{"compound": "W2MoS6", "space_group": "Cm", "method": "PBE+D3(BJ)", "volume of the conventional unit cell (Z = 2) [Å³]": 311.5, "volume per atom [Å³]": 17.31}